DFT results

According to DFT-r2SCAN, Fe5NiAl6 (Cmmm) has an E above hull of 44 meV/atom, a cohesive energy of 4.41 eV/atom, a DOS at EF of 0.42 per eV per atom, a Sommerfeld parameter γ from the bare DOS at EF of 11.9 mJ/(mol K²) and a theoretical density of 5.50 g cm⁻³. At the DFT-r2SCAN level, V2RhPt5 (Pbam) shows an E above hull of 0.0 meV/atom, a cohesive energy of 5.91 eV/atom, a DOS at EF of 0.92 per eV per atom, a Sommerfeld parameter γ from the bare DOS at EF of 17.36 mJ/(mol K²), a theoretical density of 16.81 g cm⁻³ and a ΔHf (incl. SOC) of -0.504 eV/atom.